First-principles data

intermetallic ScHfNi$_2$Sn$_2$ (space group P3m1)
functional: r2SCAN meta-GGA
unit-cell volume: 109.0 Å³
number of atoms in the cell: 6

LaRu2Si2N (space group I4/mmm)
functional: r2SCAN meta-GGA
unit-cell volume: 192.3 Å³
number of formula units Z: 2

Fe2CoNi (space group Pmmm)
functional: GGA-PBEsol
unit-cell volume: 43.53 Å³
number of atoms in the cell: 4

MgSn(OH)$_6$ (space group P1)
functional: GGA-PBEsol
unit-cell volume: 109.5 Å³
number of formula units Z: 1

SiP2O7 (space group P63/m)
functional: revTPSS
unit-cell volume (20 atoms): 235.6 Å³

Sr2GeN2 (space group Cmce)
functional: r2SCAN meta-GGA
unit-cell volume (40 atoms): 752.8 Å³
volume per atom: 18.82 Å³

erbium niobium carbide (ErNb$_4$C$_5$) (space group R$\bar{3}$m)
functional: GGA-PBEsol
unit-cell volume (hexagonal axes): 348.6 Å³
number of atoms in the cell: 30
volume per atom: 11.62 Å³

ordered Sr$_{0.5}$Ca$_{0.5}$PdAg (space group Imm2)
functional: HSE06 hybrid DFT
unit-cell volume: 257.5 Å³
number of atoms in the cell: 12

Mn3Si2 (space group R-3m)
functional: GGA-PBEsol
unit-cell volume (hexagonal axes, Z = 6): 366.7 Å³

SnSi$_3$CGe$_3$ (space group P3m1)
functional: SevenNet-0 (machine-learned potential)
unit-cell volume (Z = 1): 163.1 Å³

cubic LaAlO3 (space group Pm-3m)
functional: AM05
unit-cell volume: 54.12 Å³
number of atoms in the cell: 5

sodium bismuth hafnium oxide (NaBiHf$_2$O$_6$) (space group R3)
functional: r2SCAN+rVV10
unit-cell volume (hexagonal axes, Z = 3): 397.5 Å³
volume per atom: 13.25 Å³

A15 V$_3$Ge
functional: SevenNet-0 (machine-learned potential)
unit-cell volume: 108.3 Å³
number of atoms in the cell: 8

Ba2Ir2RhAuB4 (space group C222)
functional: vdW-DF3-opt2
unit-cell volume: 351.0 Å³
number of formula units Z: 2

C$_{13}$H$_{12}$F$_2$N$_2$O$_4$ (space group Pc)
functional: r2SCAN+rVV10
unit-cell volume (66 atoms): 600.6 Å³
volume per atom: 9.100 Å³

HgF2 (space group Fm-3m)
functional: DFT-LDA
unit-cell volume (Z = 4): 163.7 Å³
volume per atom: 13.64 Å³

YPd (space group Cmcm)
functional: GGA-PBEsol
unit-cell volume (8 atoms): 172.5 Å³
volume per atom: 21.56 Å³

barium titanium tin oxide (Ba$_2$TiSnO$_6$) (space group P4/mmm)
functional: PET-MAD-S 1.6 (machine-learned potential)
unit-cell volume: 134.3 Å³
number of atoms in the cell: 10

TiAl3-type TaNi$_3$
functional: GGA-PBE
unit-cell volume (8 atoms): 99.14 Å³

LiYbAg2Sb2 (space group P-3m1)
functional: GGA-PBEsol
unit-cell volume (6 atoms): 127.6 Å³

PdO$_2$ (palladium dioxide) (space group Pnma)
functional: GGA-PBE
unit-cell volume (12 atoms): 137.3 Å³

intermetallic MgTiAuZn (space group F$\bar{4}$3m)
functional: PET-OMat-S (machine-learned potential)
unit-cell volume: 270.2 Å³
number of formula units Z: 4

hexagonal palladium silicide
functional: DFT-LDA
unit-cell volume: 122.0 Å³
number of formula units Z: 3

intermetallic NbPdCu$_4$ (space group F$\bar{4}$3m)
functional: GGA-PBE
unit-cell volume: 319.4 Å³
number of formula units Z: 4

δ-titanium hydride (space group Fm$\bar{3}$m)
functional: PET-OMAD-S (machine-learned potential)
unit-cell volume: 83.71 Å³
number of atoms in the cell: 12

CsNbB2O6 (space group Pmn21)
functional: r2SCAN+rVV10
unit-cell volume (20 atoms): 289.8 Å³

ε-tellurium tetraiodide
functional: r2SCAN meta-GGA
unit-cell volume (80 atoms): 3646 Å³
volume per atom: 45.58 Å³

CrC$_6$O$_6$ (chromium hexacarbonyl) (space group Pnma)
functional: SCAN
unit-cell volume (Z = 4): 783.1 Å³

Th$_3$Se$_2$S$_4$ (space group P3m1)
functional: r2SCAN+rVV10
unit-cell volume (Z = 1): 277.7 Å³

intermetallic MnNi$_2$Pt (space group P4/mmm)
functional: GGA-PBE
unit-cell volume (4 atoms): 50.80 Å³
volume per atom: 12.70 Å³

intermetallic Li$_3$ScMo$_2$Ir$_6$ (space group Immm)
functional: r2SCAN+rVV10
unit-cell volume: 333.1 Å³
number of atoms in the cell: 24

Ba$_3$AsI$_3$ (space group Pm$\bar{3}$m)
functional: r2SCAN+rVV10
unit-cell volume: 320.7 Å³
number of formula units Z: 1